Q: What does hybrid DFT (HSE06) give for GaBiS4 (Cmmm) (remark: doubtful: it includes the strain energy of another functional's geometry)?
A: The ΔHf is 0.07 eV atom⁻¹.

Q: What does r²SCAN+rVV10 give for orthorhombic Sn2ULiS5 (Cmc2_1, #36)?
A: The me* is 13.00 m₀.

Q: What does DFT (r2SCAN) give for LiFeO2 (C2/m)?
A: The elastic shear modulus is 60 GPa and the Young modulus is 156 GPa.

Q: What does r²SCAN+rVV10 give for monoclinic ScErNa2Te4 (P2/m, #10)?
A: The energy spacing of the two uppermost valence bands is 0.00 eV.

Task: estimate the r²SCAN+rVV10 result for tetragonal PaRb2I5F (I4mm, #107).
Answer: in-plane (ab) electron effective mass 5.1 m₀

Task: estimate the hybrid DFT (HSE06) result for rhombohedral GaHgAsS (R3m, #160).
Answer: me* 0.07 m₀

Task: estimate the DFT (r2SCAN) result for monoclinic In2Ca3P4 (C2/c, #15).
Answer: single-crystal elastic constant C11 99.4 GPa, single-crystal elastic constant C12 31.6 GPa, single-crystal elastic constant C13 27.5 GPa, single-crystal elastic constant C22 119 GPa, single-crystal elastic constant C23 46.7 GPa and single-crystal elastic constant C33 45.9 GPa

Task: estimate the DFT (r2SCAN) result for hexagonal Al3Ag2Sr (P6/mmm, #191).
Answer: single-crystal elastic constant C11 134 GPa, single-crystal elastic constant C12 40.1 GPa, single-crystal elastic constant C13 42.7 GPa, single-crystal elastic constant C33 166 GPa and single-crystal elastic constant C44 53.3 GPa

Task: estimate the DFT (r2SCAN) result for the (10-10) surface of Ga4SiAs4 (P31m).
Answer: surface ionisation energy 5.05 eV

Task: estimate the DFT (r2SCAN) result for BaMgInAl2 (Imm2).
Answer: CIELAB lightness L* 80, CIELAB a* (+ red, − green) 3, b* -3 and CIELAB chroma C* 4

Q: What does r²SCAN+rVV10 give for trigonal W7Ir8Se36 (P3, #143) (non-spin-polarized)?
A: The ΔHf is -0.44 eV atom⁻¹.

Q: What does r²SCAN with HSE06 band edges give for a Ba substitutional on Cs in orthorhombic cesium sulfate (Pnma, #62) (Wyckoff position 4c at (0.01, 0.25, 0.2)) (remark: further charges may be stable)?
A: The (+/0) defect level above the top of the valence band is 5.34 eV and the (+/0) defect level below the bottom of the conduction band is 1.68 eV.